Computed values

| Formula | Theory | Unrelaxed work of separation [J/m²] | Spacing [Å] | Work function of the contact [eV] | Change of vacuum level on adding the sheet [eV] |
|---|---|---|---|---|---|
| single-layer WSi₂N₄ on a TaSe₂ electrode | r2SCAN+rVV10 | 0.308 | 3.37 | 5.61 | -0.437 |